DFT results

SevenNet-0 (machine-learned potential) gives GeSe2 [P41212, no. 92] a volume of the unit cell of 353.4 Å³ and a number of atoms in the cell of 12. GGA-PBEsol predicts that CrFePtPd [Pmm2, no. 25] has a conventional cell volume (Z = 1) of 53.63 Å³. r²SCAN gives HfIr2Zn [Fm-3m] a conventional cell volume (16 atoms) of 246.5 Å³. GGA-PBEsol predicts that V2RuIrRh8 [C2/m, no. 12] has a conventional cell volume (Z = 2) of 321.0 Å³. HSE gives Ta3Nb4Mo [Im-3m, no. 229] a unit cell volume (16 atoms) of 281.6 Å³. r²SCAN gives ReCo3Ni2 [P-62m] a unit cell volume of 67.68 Å³ and a number of formula units Z of 1. r²SCAN gives ScTi5Ga6 [C2/m, no. 12] a volume of the unit cell (Z = 2) of 383.5 Å³ and a volume per atom of 15.98 Å³. SevenNet-l3i5 (machine-learned potential) predicts that SrCaSeS3 [Aem2, no. 39] has a cell volume V of 564.8 Å³, a number of formula units Z of 4 and a volume per atom of 23.53 Å³. r²SCAN predicts that Au(AsF6)F [Imma, no. 74] has a unit cell volume of 572.8 Å³, a number of formula units Z of 4 and a volume per atom of 15.91 Å³. r²SCAN predicts that Mg2Hg2Se3S [Pm] has a unit-cell volume of 215.4 Å³ and a number of formula units Z of 1. MACE-MPA-0 (machine-learned potential) gives Bi3InN4 [Pmmm, no. 47] a unit cell volume (8 atoms) of 128.4 Å³. r2SCAN+rVV10 predicts that chalcopyrite Ga0.5Al0.5As has a volume of the unit cell of 361.9 Å³ and a number of atoms in the cell of 16. PBE0 predicts that Ca2Zn3S4Se [I-4m2, no. 119] has a volume of the conventional unit cell of 488.9 Å³ and a number of formula units Z of 2. vdW-DF2 gives RbCuZrSe3 [Cmcm] a volume of the conventional unit cell (Z = 4) of 664.8 Å³. MACE-MPA-0 (machine-learned potential) gives Cr3Ir [Immm] a cell volume of 99.80 Å³, a number of formula units Z of 2 and a volume per atom of 12.47 Å³. GGA-PBEsol gives RuW3Ni2Co2Al8 [Fmmm] a unit cell volume (64 atoms) of 836.2 Å³. r²SCAN gives VMn2 [I4/mmm, no. 139] a conventional cell volume (6 atoms) of 83.88 Å³ and a volume per atom of 13.98 Å³. GGA-PBEsol gives Sn2AsSe [R-3m] a unit cell volume (hexagonal axes, 12 atoms) of 295.3 Å³. GGA-PBEsol gives In7AlSb8 [F-43m, no. 216] a unit cell volume of 2170 Å³ and a number of formula units Z of 4. r²SCAN predicts that ZrCd3 [Pm-3m] has a unit cell volume (Z = 1) of 84.48 Å³. GGA-PBEsol gives InAl5GaP4Sb3 [Cm, no. 8] a volume of the conventional unit cell of 681.6 Å³, a number of atoms in the cell of 28 and a volume per atom of 24.34 Å³. PET-OMat-S (machine-learned potential) predicts that ScGaN2 [R3m, no. 160] has a unit cell volume (hexagonal axes) of 159.4 Å³ and a number of formula units Z of 3. r²SCAN predicts that Y12Ni5Zn [Immm, no. 71] has a cell volume V of 877.0 Å³ and a number of formula units Z of 2. r2SCAN+rVV10 predicts that Mg3Pd3Ga2 [Cmcm, no. 63] has a unit cell volume (Z = 4) of 538.7 Å³ and a volume per atom of 16.84 Å³. r²SCAN gives V3Ru4Si [R-3m, no. 166] a unit cell volume (hexagonal axes) of 313.7 Å³, a number of atoms in the cell of 24 and a volume per atom of 13.07 Å³. r²SCAN gives Co11Si5 [Pm-3m, no. 221] a cell volume (Z = 1) of 169.0 Å³ and a volume per atom of 10.56 Å³. r²SCAN gives Ca4Pd4MgZn [C2/m, no. 12] a unit cell volume of 438.2 Å³ and a number of formula units Z of 2. r²SCAN predicts that ScNb4C5 [I4/mmm] has a unit cell volume of 228.0 Å³ and a number of atoms in the cell of 20. SCAN predicts that In2Ge [Fm-3m] has a unit-cell volume (Z = 4) of 313.6 Å³. GGA-PBEsol gives CsSb [F-43m, no. 216] a unit-cell volume of 605.4 Å³ and a number of formula units Z of 4. HSE predicts that ScZrNi2 [Cmmm, no. 65] has a unit cell volume of 128.0 Å³ and a number of formula units Z of 2. PET-OMat-S (machine-learned potential) predicts that MgCd3 [P-6m2] has a volume of the conventional unit cell of 89.10 Å³ and a number of atoms in the cell of 4.